Simulation summary

## compound PtBi
DFT-r2SCAN results
(V_compound − V_elements)/V_elements: -11.74 %
heat of formation (ΔH_form): -53.60 kJ/mol
energy relative to competing phases: -13.62 kJ/mol
Young's modulus E: 88.800 GPa
B0: 118.7 GPa
shear modulus: 32.3 GPa

## Ti4GaSnN2 (space group P-6m2)
DFT-r2SCAN results
E_hull: 24 meV atom⁻¹
cohesive energy of the solid: 5.53 eV per atom
density of states at the Fermi energy: 0.49 per eV per atom
bare electronic specific heat coefficient γ: 9.20 mJ/(mol K²)
ρ_calc: 6.23 g/cm3
ΔEf with SOC: -1.230 eV per atom

## LaRh2Zn3 (space group P6/mmm)
PBEsol+DMFT results
Sommerfeld coefficient γ: 7.788 mJ/(mol K²)

## HfSSe (space group Pnma)
DFT-PBEsol results
lowest Γ-point phonon frequency excluding acoustic modes (imaginary reported as negative): 61.32 1/cm
orientation-averaged linear thermal expansion coefficient αL(300 K): 9.466 ppm/K
mode-averaged Grüneisen parameter at room temperature: 1.244
heat capacity at room temperature under constant pressure: 70.56 J/(mol K)
entropy at 298.15 K: 100.14 J/(mol K)

## Li3Y2PaS6 (space group C2/m)
DFT-r2SCAN results
E_hull: 48 meV atom⁻¹
cohesive energy of the solid: 5.04 eV per atom
density of states at the Fermi energy: 0.42 per eV per atom
bare electronic specific heat coefficient γ: 11.9 mJ/(mol K²)
ρ_calc: 4.21 g/cm3
ΔEf with SOC: -1.952 eV per atom

## Ti4Ni2P3 (space group Amm2), (010) surface, 10.7 Å film
PBEsol+DMFT results
Sommerfeld coefficient γ: 18.351 mJ/(mol K²)

## Ta3VMn2 (space group P4/mmm)
DFT-r2SCAN results
E_hull: 52 meV atom⁻¹
cohesive energy of the solid: 5.92 eV per atom
density of states at the Fermi energy: 0.52 per eV per atom
bare electronic specific heat coefficient γ: 7.32 mJ/(mol K²)
ρ_calc: 13.29 g/cm3
ΔEf with SOC: -0.099 eV per atom

## TiV12Al3 (space group Pmmm)
DFT-r2SCAN results
E_hull: 96 meV atom⁻¹
cohesive energy of the solid: 4.59 eV per atom
density of states at the Fermi energy: 0.95 per eV per atom
bare electronic specific heat coefficient γ: 35.8 mJ/(mol K²)
ρ_calc: 5.50 g/cm3

## VAl12 (space group Im-3)
PBEsol+DMFT results
Sommerfeld coefficient γ: 25.38 mJ/(mol K²)

## InCrSe2 (space group R-3m)
DFT-r2SCAN results
E_hull: 126 meV atom⁻¹
cohesive energy of the solid: 3.32 eV per atom
density of states at the Fermi energy: 0.27 per eV per atom
bare electronic specific heat coefficient γ: 2.56 mJ/(mol K²)
ρ_calc: 5.69 g/cm3

## TiNiPt2 (space group I4/mmm)
DFT-r2SCAN results
E_hull: 19 meV atom⁻¹
cohesive energy of the solid: 5.98 eV per atom
density of states at the Fermi energy: 0.54 per eV per atom
bare electronic specific heat coefficient γ: 5.12 mJ/(mol K²)
ρ_calc: 14.76 g/cm3
ΔEf with SOC: -0.791 eV per atom

## Mn4Ni15Pd (space group P4/mmm)
DFT-r2SCAN results
E_hull: 27 meV atom⁻¹
cohesive energy of the solid: 4.49 eV per atom
density of states at the Fermi energy: 0.57 per eV per atom
bare electronic specific heat coefficient γ: 26.8 mJ/(mol K²)
ρ_calc: 8.87 g/cm3

## TiPtPd2 (space group P4/mmm)
DFT-PBEsol results
lowest Γ-point phonon frequency excluding acoustic modes (imaginary reported as negative): 123.7 1/cm
orientation-averaged linear thermal expansion coefficient αL(300 K): 9.373 ppm/K
mode-averaged Grüneisen parameter at room temperature: 2.355
heat capacity at room temperature under constant pressure: 97.52 J/(mol K)
entropy at 298.15 K: 135.92 J/(mol K)

## LaNi10Si2 (space group P4/nmm)
DFT-r2SCAN results
E_hull: 42 meV atom⁻¹
cohesive energy of the solid: 4.96 eV per atom
density of states at the Fermi energy: 0.57 per eV per atom
bare electronic specific heat coefficient γ: 17.6 mJ/(mol K²)
ρ_calc: 8.23 g/cm3

## ScNiGe2 (space group Immm)
DFT-r2SCAN results
E_hull: 17 meV atom⁻¹
cohesive energy of the solid: 4.73 eV per atom
density of states at the Fermi energy: 0.39 per eV per atom
bare electronic specific heat coefficient γ: 3.68 mJ/(mol K²)
ρ_calc: 6.42 g/cm3

## Sc4InGaN2 (space group P-6m2)
DFT-r2SCAN results
E_hull: 77 meV atom⁻¹
cohesive energy of the solid: 5.20 eV per atom
density of states at the Fermi energy: 0.51 per eV per atom
bare electronic specific heat coefficient γ: 9.60 mJ/(mol K²)
ρ_calc: 4.96 g/cm3

## Sc2TiSnC (space group P4/mmm)
DFT-r2SCAN results
E_hull: 58 meV atom⁻¹
cohesive energy of the solid: 5.52 eV per atom
density of states at the Fermi energy: 0.50 per eV per atom
bare electronic specific heat coefficient γ: 5.90 mJ/(mol K²)
ρ_calc: 5.11 g/cm3
ΔEf with SOC: -0.798 eV per atom

## amorphous Ti0.61W0.18Co0.15Mo0.06
DFT-r2SCAN results
remark: a learned potential made the glass; some cells are partly ordered
vibrational entropy at 300 K: 3.97 k_B per atom
zero-point energy (ZPE): 32.4 meV atom⁻¹

## CeRuAl (space group Pnma)
DFT-r2SCAN results
E_hull: 43 meV atom⁻¹
cohesive energy of the solid: 5.23 eV per atom
density of states at the Fermi energy: 0.88 per eV per atom
bare electronic specific heat coefficient γ: 6.21 mJ/(mol K²)
ρ_calc: 7.65 g/cm3

## CsClO4 (space group Pnma)
a learned potential, harmonic, on a structure that the potential relaxed and DFT didn't results
first phononic band gap edge ratio from a machine-learned interatomic potential (upper/lower, 1 when there is no gap): 3.3
zero-point energy from a machine-learned potential: 81.7 meV atom⁻¹
MLIP vibrational entropy S_vib at 298 K: 168.6 J/(mol K)
expt.: standard entropy 175.2 J/(mol K) (H0_2, 298.15 K)

## YRh2Bi2 (space group Pmmn)
DFT-r2SCAN results
E_hull: 66 meV atom⁻¹
cohesive energy of the solid: 4.44 eV per atom
density of states at the Fermi energy: 0.53 per eV per atom
bare electronic specific heat coefficient γ: 6.30 mJ/(mol K²)
ρ_calc: 10.54 g/cm3
ΔEf with SOC: -0.469 eV per atom

## AgZn2GaSe4 (space group I-42m)
self-consistent phonons (a learned potential corrected by r²SCAN, on DFT's structure as the potential relaxed it when warm) results
vibrational entropy at 300 K by SCPH in a potential corrected to r2SCAN: 306.4 J/(mol K)
vibrational free energy F_vib at room temperature (SCPH, r²SCAN-corrected ML potential): -37.6 meV atom⁻¹
V(300 K) from SCPH with an ML potential corrected to r²SCAN: 23.95 Å³ per atom
degree of anharmonicity at room temperature (SCPH, machine-learned potential corrected to r2SCAN): 0.266

## Nb3Cr (space group R-3m)
DFT-r2SCAN results
E_hull: 130 meV atom⁻¹
cohesive energy of the solid: 5.57 eV per atom
density of states at the Fermi energy: 0.86 per eV per atom
bare electronic specific heat coefficient γ: 8.16 mJ/(mol K²)
ρ_calc: 8.16 g/cm3

## ScHf4P5 (space group R-3m)
DFT-r2SCAN results
E_hull: 47 meV atom⁻¹
cohesive energy of the solid: 6.09 eV per atom
density of states at the Fermi energy: 0.35 per eV per atom
bare electronic specific heat coefficient γ: 8.3 mJ/(mol K²)
ρ_calc: 8.44 g/cm3
ΔEf with SOC: -1.445 eV per atom

## U3Np2PuN6 (space group C2/m)
DFT-r2SCAN results
E_hull: 6 meV atom⁻¹
cohesive energy of the solid: 6.31 eV per atom
density of states at the Fermi energy: 0.56 per eV per atom
bare electronic specific heat coefficient γ: 15.7 mJ/(mol K²)
ρ_calc: 14.09 g/cm3
ΔEf with SOC: -1.584 eV per atom

## TiTaPt2Al4 (space group Pmm2)
PBEsol+DMFT results
Sommerfeld coefficient γ: 15.744 mJ/(mol K²)

## LaCoBi2 (space group P4/nmm)
PBEsol+DMFT results
Sommerfeld coefficient γ: 27.732 mJ/(mol K²)

## compound Co2Al9
DFT-r2SCAN results
(V_compound − V_elements)/V_elements: -1.75 %
heat of formation (ΔH_form): -307 kJ/mol
energy relative to competing phases: -25 kJ/mol

## CsCl-type FeSi
PBEsol+DMFT results
Sommerfeld coefficient γ: 1.938 mJ/(mol K²)
expt.: FeSi (cubic, P213): Sommerfeld coefficient 5.1 mJ/(mol K²) (linear term below 0.1 K, from defect-induced carriers)

## Pr2Ni2Cd (space group P4/mbm)
DFT-r2SCAN results
E_hull: 22 meV atom⁻¹
density of states at the Fermi energy: 0.63 per eV per atom
bare electronic specific heat coefficient γ: 7.40 mJ/(mol K²)
ρ_calc: 7.78 g/cm3

## LaZrS3 (space group Pnma)
DFT-r2SCAN results
E_hull: 53 meV atom⁻¹
cohesive energy of the solid: 5.85 eV per atom
density of states at the Fermi energy: 0.30 per eV per atom
bare electronic specific heat coefficient γ: 3.50 mJ/(mol K²)
ρ_calc: 4.98 g/cm3

## ZnMn2GaO6 (space group P1)
r²SCAN+U results
Cv(50 K): 18 J/(mol K)
Cv(100 K): 64 J/(mol K)
Cv(200 K): 144 J/(mol K)
Cv(298 K): 188 J/(mol K)
Cv(600 K): 231 J/(mol K)
Cv(1000 K): 242 J/(mol K)